Simulation summary

## spinel Mg2VO4, Ta(Mg) center, 1 of 8 replaced
PBEsol+SOC results
electronic DOS in a window of about ±0.4 eV centered on the Fermi energy: 0.355 states/eV per atom
total spin moment per cell: 6.992 μB
largest on-site spin moment: 1.635 μB
largest orbital moment magnitude on any atom: 0.080 μB

## TiPdAl2 [P4/mmm]
r²SCAN results
titanium 3d density of states at the Fermi energy per eV per titanium atom: 1.20
palladium 4d density of states at the Fermi energy per eV per palladium atom: 0.23
aluminum 3p density of states at the Fermi energy per eV per aluminum atom: 0.21

## LiVCl6 (2-1-13) surface [R-3]
r²SCAN+rVV10 results
remark: perhaps lowered by a distortion
surface energy per unit area: 0.31 J m⁻²

## Cu2AlGaS4 [I-4]
r²SCAN results
remark: without LO-TO splitting
highest-frequency Γ mode without LO–TO splitting: 437 cm^-1